Simulation summary

Crystal; Space group; Method; Result
Al2Ni9Sn; P4/mmm, no. 123; DFT (r2SCAN); "colour parameter L* 86; colour parameter a* -3; CIELAB b* 7; metric chroma C*ab 8"
PdRhTe6; R-3, no. 148; r²SCAN+rVV10; "⟨q_Bader⟩(Pd) -0.20 e; ⟨q_Bader⟩(Rh) -0.24 e; ⟨q_Bader⟩(Te) 0.07 e"
FeGeOS; P2_12_12_1, no. 19; DFT (r2SCAN); "shear modulus μ 25.0 GPa; Young's modulus E 63.8 GPa; Poisson's ratio 0.28; ρ 4.10 g/cm^3; modulus of hydrostatic compression 45.6 GPa; A^U 1.1"
Ag2Au4Sr; I4/mmm, no. 139; DFT (r2SCAN); "number of electrons in occupied 4d states per Ag atom 9.9; barycentre of the filled part of the Ag 4d band referenced to the Fermi energy -4.54 eV; number of electrons in occupied 5d states per Au atom 9.8; barycentre of the filled part of the Au 5d band referenced to the Fermi energy -4.28 eV"
Co5GaSc6; Immm, no. 71; DFT (r2SCAN); net magnetic moment μ 0.24 Bohr magnetons per atom
Au2MgSrZn; I-4m2, no. 119; DFT (r2SCAN); "shear modulus μ 19.3 GPa; Young's modulus E 52.5 GPa; Poisson's ratio 0.36; ρ 8.51 g/cm^3; modulus of hydrostatic compression 63.0 GPa; A^U 0.38"
Sb2Se2Sn2Te3; Cm, no. 8; DFT (LDA); enthalpy of formation -0.16 eV/atom
Ag9Ga2Mg; P4/mmm, no. 123; DFT (r2SCAN); "wavelength of the dip in R(λ) 410 nm; reflectivity at the bottom of the spectral dip 50 %"
Cd2OS; P3m1, no. 156; WC; computed bandgap 0.00 eV
AsF6NO2; C2/m, no. 12; r²SCAN+rVV10; ρ 3.26 g/cm^3
NaCm3SiS7; P6_3, no. 173; DFT (r2SCAN); computed electronic band gap Eg with SOC included 2.36 eV
β-OPPrZn; -; DFT (r2SCAN); "principal EFG component Vzz at the O site -1.13 ×10²¹ V/m²; EFG asymmetry parameter η at the O site 0.00; magnitude of the O quadrupole coupling constant 0.702 MHz; highest-frequency O NQR line 0.211 MHz"